First-principles data

Task: estimate the r²SCAN result for ZrPd6Cu (P4/mmm).
Answer: ρ 10.87 g/cm^3, energy above the lowest-energy combination of other phases 21 meV atom⁻¹, cohesive energy per atom 4.75 eV per atom and N(E_F) 0.65 per eV per atom

Task: estimate the r²SCAN result for AgRu(SO4)2 (No. 12) (at a temperature of 300 K).
Answer: κ-weighted median phonon group velocity for transport along the most conductive direction 2.0 km s⁻¹

Q: What does r²SCAN give for La2CuGa4Al3 (No. 115)?
A: The ε″ (interband, 3 eV) is 17 and the ε″ (interband, 5 eV) is 7.6.

Task: estimate the r2SCAN+U result for K5Ce2(SO4)6·H2O (Cc).
Answer: number of electrons in occupied 1s states per H atom 0.4, occupied H 1s band centre relative to E_F -7.01 eV, number of electrons in occupied 3p states per S atom 1.2, occupied S 3p band centre relative to E_F -7.07 eV, number of electrons in occupied 2p states per O atom 4.9 and occupied O 2p band centre relative to E_F -3.77 eV

Task: estimate the r2SCAN+rVV10 result for C9H9Br2CuN2 (No. 12).
Answer: N-projected mean phonon frequency 768 cm-1, H-projected mean phonon frequency 1663 cm-1, Cu-projected mean phonon frequency 98 cm-1, C-projected mean phonon frequency 852 cm-1 and Br-projected mean phonon frequency 94 cm-1

Task: estimate the r2SCAN+U result for BaNi2F8 (C2).
Answer: formation energy -2.55 eV per atom

Task: estimate the r²SCAN result for RbNaCaI3Br (No. 62).
Answer: formation energy -1.81 eV per atom

Q: What does r2SCAN+U give for NaCu3F6 (No. 65)?
A: The g(E_F) is 0.44 per eV per atom.